DFT results

Ti8Mo9Al47 [Pmmm]; r2SCAN meta-GGA; crystallographic density D_x: 4.30 g/cc; energy above the convex hull of competing phases: 28 meV atom⁻¹; cohesive energy E_c: 4.39 eV per atom; total density of states (TDOS) at E_F: 0.33 per eV per atom
Zn2S3 [P21]; r2SCAN+rVV10; crystallographic density D_x: 3.67 g/cc; energy above the convex hull of competing phases: 26 meV atom⁻¹; cohesive energy E_c: 3.27 eV per atom
PtIrTe2 [R3m]; r2SCAN+D4; crystallographic density D_x: 11.66 g/cc; total density of states (TDOS) at E_F: 0.542 per eV per atom
amorphous Si6Se94; r2SCAN+rVV10 (remark: a learned potential made the glass); dens.: 4.059 g/cc; E: 12.248 GPa; mean coordination number ⟨r⟩: 2.113; mean bond length ⟨d⟩: 2.343 Å; energy of formation: 0.006 eV per atom
AgPbBr3 [P1]; DFT (PBEsol); crystallographic density D_x: 5.188 g/cc; average nearest-neighbour interatomic distance: 2.757 Å; mean interatomic distance between lead and its 6 nearest neighbouring atoms: 3.018 Å
zinc-blende GaAs [F-43m]; r2SCAN+rVV10; crystallographic density D_x: 5.33 g/cc; energy above the convex hull of competing phases: -437 meV atom⁻¹; cohesive energy E_c: 3.48 eV per atom [lab value: density 5.32 g/cm³ (zincblende, 300 K), cohesive energy 146 kcal/mol, or 3.17 eV per atom (ZnS type, atomization enthalpy at 298 K, thermochemical cycle)]
Cs2NaInBi2 [Ibam]; r2SCAN meta-GGA; crystallographic density D_x: 5.42 g/cc; energy above the convex hull of competing phases: -49 meV atom⁻¹; cohesive energy E_c: 2.14 eV per atom
PbPtO4 [P2/m]; DFT (PBEsol); crystallographic density D_x: 10.45 g/cc; average nearest-neighbour interatomic distance: 2.026 Å; unit-cell parameter a: 4.759 Å; b lattice parameter: 3.268 Å; unit cell dimension c: 4.765 Å; β angle of the conventional unit cell: 91.64 degrees
amorphous Cu–Ta (55 at.% Cu and 45 at.% Ta); r2SCAN meta-GGA (remark: a learned potential made the glass); dens.: 13.106 g/cc; mean coordination number ⟨r⟩: 12.333; mean bond length ⟨d⟩: 2.752 Å; energy of formation: 0.168 eV per atom
DyZr3N2 [Amm2]; r2SCAN meta-GGA; crystallographic density D_x: 7.57 g/cc; energy above the convex hull of competing phases: 81 meV atom⁻¹; total density of states (TDOS) at E_F: 0.65 per eV per atom
NiTi4S8 [C2/m]; r2SCAN meta-GGA; crystallographic density D_x: 3.67 g/cc
TiV3(PO4)6 [R3]; r2SCAN+U; crystallographic density D_x: 2.94 g/cc
CeCu2Zn3 [P6/mmm]; r2SCAN meta-GGA; crystallographic density D_x: 7.83 g/cc; energy above the convex hull of competing phases: -38 meV atom⁻¹; cohesive energy E_c: 2.99 eV per atom; total density of states (TDOS) at E_F: 0.62 per eV per atom
Ca2Al3O6F [P-1]; r2SCAN+rVV10; crystallographic density D_x: 3.09 g/cc; energy above the convex hull of competing phases: 26 meV atom⁻¹; cohesive energy E_c: 6.27 eV per atom
amorphous Ge–Si–Se (14 at.% Ge, 11 at.% Si and 75 at.% Se); a learned potential; dens.: 3.615 g/cc; atomic density: 30.036 atoms/nm³; average coordination: 2.501
LaRhCN [P4/nmm]; r2SCAN meta-GGA (remark: elastically unstable); crystallographic density D_x: 8.17 g/cc